First-principles data

Crystal, Space group, System, Theory, Result
NaCaCuO2, "I4mm, no. 107", "gap: HSE06, wavelength: 589, thickness: 500", r2SCAN with independent particles and HSE06's gap, difference in optical absorption threshold between polarizations 0.19 eV; α(589 nm) 0.00 per μm; maximum theoretical power conversion efficiency (PCE) of a solar absorber layer 500 nm thick 0.2 %; independent-particle electronic dielectric constant 3.93; Abbe number V_d 14.8
Na7SbS6, "R3, no. 146", "gap: HSE06, wavelength: 480, thickness: 500", r2SCAN with independent particles and HSE06's gap, difference in optical absorption threshold between polarizations 0.27 eV; α(480 nm) 1.31 per μm; maximum theoretical power conversion efficiency (PCE) of a solar absorber layer 500 nm thick 17.0 %; independent-particle electronic dielectric constant 3.81
CsTlCl3, Fm-3m, "gap: HSE06, wavelength: 1064, thickness: 500", r2SCAN+rVV10 with independent particles and HSE06's gap, difference in optical absorption threshold between polarizations 0.00 eV; α(1064 nm) 0.00 per μm; maximum theoretical power conversion efficiency (PCE) of a solar absorber layer 500 nm thick 12.2 %; independent-particle electronic dielectric constant 4.31
LuAcS3, Pnma, "gap: HSE06, wavelength: 589, thickness: 500", PBEsol with independent particles and HSE06's gap, difference in optical absorption threshold between polarizations 0.21 eV; α(589 nm) 0.11 per μm; maximum theoretical power conversion efficiency (PCE) of a solar absorber layer 500 nm thick 5.4 %; independent-particle electronic dielectric constant 7.26